| Formula | Space group | System | Method | Result |
|---|---|---|---|---|
| Fe5Al4Si | P4/mmm | -1.5% biaxial strain in the (110) plane | PBEsol | density of states within about 0.2 eV of the Fermi level 0.997 states/eV per atom; spin polarisation near the Fermi level -51.84 %; largest spin moment on one atom 0.737 μB; energy relative to the unstrained cell 7.065 meV/atom; mean in-plane stress, positive in tension -6.904 GPa |
| Co3Pd(10-10) slab | P6_3/mmc, hexagonal | slab thickness = 8.9 Å | HSE06 | density of states within about 0.2 eV of the Fermi level 0.238 states/eV per atom; spin polarisation near the Fermi level -8.11 % |
| LaIrAs2 | - | thin film exposing the (11-20) face, thickness: approx. 10 Å, indexing: ordered cell, substitution: Y for outermost La | HSE06 | density of states within about 0.2 eV of the Fermi level 0.315 states/eV per atom |
| SrPdSi3 | I4mm | - | r2SCAN | density of states within about 0.2 eV of the Fermi level 0.317 states/eV per atom |
| Au2Ag3NiIn2 | Amm2 | - | LDA | density of states within about 0.2 eV of the Fermi level 0.383 states/eV per atom |
| Dy2CuAu | Fm-3m, cubic | shear strain of +3% between the [110] and [001] directions | optPBE-vdW | density of states within about 0.2 eV of the Fermi level 4.500 states/eV per atom; mean Fermi velocity 0.877 10⁵ m/s; spin polarisation near the Fermi level -86.26 %; largest spin moment on one atom 4.523 μB; energy relative to the unstrained cell 2.187 meV/atom; shear stress 0.993 GPa |
| TiWSi | P4/nmm | on the lattice of TiVSi | MVS | density of states within about 0.2 eV of the Fermi level 0.518 states/eV per atom |
| MgAuSb | F-43m, cubic | +2% (001) biaxial strain | TM | density of states within about 0.2 eV of the Fermi level 0.172 states/eV per atom; mean Fermi velocity 6.510 10⁵ m/s; energy relative to the unstrained cell 3.950 meV/atom; mean in-plane stress, positive in tension 1.492 GPa |